DFT results

DFT (PBEsol) gives alpha-NaFeO2 in R-3m, rhombohedral (remark: not the ground state) a volume of the conventional unit cell (hexagonal axes) of 127.2 Å³ and a number of atoms in the cell of 12.
r2SCAN meta-GGA predicts that W2MoSi6 in C2/m has a volume of the conventional unit cell (18 atoms) of 241.1 Å³.
DFT (PBEsol) predicts that Cs3V2CrF12 in Amm2, orthorhombic has a volume of the conventional unit cell (Z = 2) of 619.0 Å³.
PET-OMAD-S (machine-learned potential) gives RhPt4 in R-3m, rhombohedral a volume of the conventional unit cell (hexagonal axes) of 220.5 Å³, a number of formula units Z of 3 and a volume per atom of 14.70 Å³.
DFT (PBE) gives NaLiWO4 in Imma a volume of the conventional unit cell of 357.8 Å³ and a number of formula units Z of 4.
r2SCAN meta-GGA predicts that NaAlSi in P4/nmm, tetragonal has a volume of the conventional unit cell of 123.7 Å³, a number of formula units Z of 2 and a volume per atom of 20.61 Å³.
r²SCAN+D3(BJ)-ATM gives NaLuAs2O6 in R3, rhombohedral a volume of the conventional unit cell (hexagonal axes) of 395.4 Å³, a number of formula units Z of 3 and a volume per atom of 13.18 Å³.
r²SCAN+SOC gives NbAgAu3 in Cm a volume of the conventional unit cell of 172.5 Å³ and a number of atoms in the cell of 10.
r²SCAN+rVV10 predicts that powellite (CaMoO4) has a volume of the conventional unit cell (Z = 4) of 305.9 Å³.
HISS predicts that V5W3 in Cmmm, orthorhombic has a volume of the conventional unit cell of 224.9 Å³ and a number of formula units Z of 2.
PET-OMAD-S+D3(BJ) (machine-learned potential) gives cubic CsPbCl3 in Pm-3m a volume of the conventional unit cell (5 atoms) of 171.2 Å³.
PET-MAD-S 1.6 (machine-learned potential) predicts that In4HgTe3 in P2/c, monoclinic has a volume of the conventional unit cell of 477.8 Å³, a number of atoms in the cell of 16 and a volume per atom of 29.86 Å³.